First-principles data

Q: What does N12 give for Fr₂RbBiH₅F (I4mm)?
A: The electron effective mass is 0.51 electron masses.

Task: estimate the r2SCAN result for RbVWO6 (P312).
Answer: quadrupole coupling size (O) 1.12 MHz and highest NQR line (O) 0.330 MHz

Task: estimate the r2SCAN result for Ca₂(OH)₂IBr (Cm).
Answer: hole density of states mass 5.3 m_e, effective density of valence states at 300 K 3e+20 per cm³ and distance to the next valence band 0.65 eV

Q: What does r²SCAN with HSE06 band edges give for Zn on Be's site in ZnBe2Se3 (Cc) (site 4a at 0.0 0.25 0.5, in the growth that favours it most)?
A: The formation energy with Fermi level at valence band top (charge 0) is 0.11 eV and the formation energy with Fermi level at valence band top (charge -2) is 7.91 eV.